{"compound": "MnCo2ZnN", "space_group": "P4/mmm", "method": "r²SCAN", "electron occupation of the 2p subshell per nitrogen atom": 4.4, "normalized first moment of the occupied N 2p projected density of states about E_F [eV]": -6.78}